First-principles data

compound  space group  method  net magnetic moment μ [μB per atom]
Sc4AsTe3  Cmmm, orthorhombic  r2SCAN+rVV10  0.00
Cs2CuAlCl5F  P2_1/m, monoclinic  HSE06  0.00